DFT results

Q: What does SevenNet-0 (machine-learned potential) give for Mn₅MgS₃Se₃ in P3m1?
A: The cell volume V is 293.7 Å³ and the number of formula units Z is 1.

Task: estimate the r2SCAN+rVV10 result for cubic antiperovskite SnCa₃N.
Answer: unit-cell volume (Z = 1) 115.3 Å³

Q: What does AM05 give for Mo₅Ta₂ in R-3m?
A: The volume of the unit cell (hexagonal axes) is 332.3 Å³, the number of formula units Z is 3 and the volume per atom is 15.82 Å³.

Q: What does r2SCAN give for Sr3SnOS4 in Pca21?
A: The volume of the unit cell is 875.5 Å³ and the number of atoms in the cell is 36.

Q: What does r2SCAN+rVV10 give for anti-Ruddlesden-Popper Ca₄Sb₂O?
A: The unit cell volume is 353.2 Å³ and the number of formula units Z is 2.

Q: What does r2SCAN+rVV10 give for Sc₂CuNaCl₈ in P-1?
A: The cell volume (12 atoms) is 288.0 Å³.

Task: estimate the r2SCAN result for Zr4PdGa in I422.
Answer: unit cell volume (Z = 2) 242.6 Å³

Q: What does r2SCAN+rVV10 give for Rb₂SbCl₅ in I4mm?
A: The volume of the conventional unit cell is 493.4 Å³, the number of atoms in the cell is 16 and the volume per atom is 30.84 Å³.

Q: What does EAM (force field) give for B2 nickel monoaluminide?
A: The volume of the conventional unit cell (2 atoms) is 26.65 Å³ and the volume per atom is 13.32 Å³.

Task: estimate the r2SCAN+rVV10 result for AlNS₂Cl₆ in P2₁/m.
Answer: cell volume V 997.6 Å³ and number of formula units Z 4

Q: What does r2SCAN+D4 give for α-calcium?
A: The cell volume V (4 atoms) is 171.2 Å³.

Task: estimate the vdW-DF3-opt1 result for Sn₂TiS₃Se₃ in P3m1.
Answer: unit cell volume 206.0 Å³ and number of formula units Z 1

Task: estimate the PBEsol result for PbCaSO₆ in P312.
Answer: volume of the unit cell (9 atoms) 111.1 Å³

Task: estimate the r2SCAN result for Y2Sc4Ga3N3 in C2/c.
Answer: cell volume V (48 atoms) 786.7 Å³ and volume per atom 16.39 Å³

Q: What does r2SCAN give for mercury(II) tungstate in C2/c?
A: The conventional cell volume is 339.0 Å³, the number of formula units Z is 4 and the volume per atom is 14.13 Å³.

Q: What does r2SCAN+U give for NiBaO₂ in I2₁2₁2₁?
A: The conventional cell volume (16 atoms) is 265.9 Å³.

Task: estimate the rev-vdW-DF2 result for ordered SnS₀.₅Se₁.₅ in P3m1.
Answer: cell volume V (6 atoms) 152.9 Å³ and volume per atom 25.48 Å³

Q: What does r2SCAN give for lead(II) chloride in Fm-3m?
A: The volume of the conventional unit cell is 343.2 Å³ and the number of atoms in the cell is 12.

Q: What does LDA give for ScSbSe₂Te in R3m?
A: The cell volume (hexagonal axes) is 385.3 Å³ and the number of atoms in the cell is 15.

Task: estimate the PBE+U result for Sb₂Fe₄O₉ in Cc.
Answer: volume of the unit cell (60 atoms) 708.6 Å³

Task: estimate the r2SCAN result for SrCa3Ag4 in Pmm2.
Answer: volume of the conventional unit cell 224.2 Å³ and number of formula units Z 1

Task: estimate the AM05 result for AlGa₃PAs₃ in P3m1.
Answer: cell volume 177.1 Å³ and number of atoms in the cell 8

Task: estimate the PBEsol result for Sr3Zn2P4 in C2/m.
Answer: unit-cell volume 397.7 Å³ and number of formula units Z 2

Q: What does PBEsol give for Zr₂NO in R-3m?
A: The cell volume (hexagonal axes) is 142.0 Å³, the number of atoms in the cell is 12 and the volume per atom is 11.84 Å³.

Task: estimate the r2SCAN+U result for LiPbNpBr6 in P-31c.
Answer: unit-cell volume 594.7 Å³, number of formula units Z 2 and volume per atom 33.04 Å³

Q: What does SevenNet-l3i5 (machine-learned potential) give for Na₆Cl₅Br in Cmmm?
A: The unit-cell volume is 571.3 Å³ and the number of atoms in the cell is 24.

Q: What does HSE06 give for KInBiH in P3m1?
A: The unit cell volume is 119.2 Å³, the number of formula units Z is 1 and the volume per atom is 29.79 Å³.

Task: estimate the HSE06 result for Sn₂Sb₂Te₅ in Cm.
Answer: cell volume V 607.3 Å³, number of atoms in the cell 18 and volume per atom 33.74 Å³

Task: estimate the PBEsol result for Al₆Ga₂Mn in P-6.
Answer: unit cell volume 141.1 Å³ and number of formula units Z 1

Q: What does PET-OMat-S (machine-learned potential) give for Al₂NiLi in Fm-3m?
A: The unit cell volume is 202.7 Å³ and the number of formula units Z is 4.

Task: estimate the r2SCAN result for niobium phosphide in I4₁md.
Answer: cell volume V (8 atoms) 127.7 Å³

Q: What does r2SCAN give for cryolite-type sodium yttrium chloride?
A: The volume of the unit cell (20 atoms) is 500.4 Å³.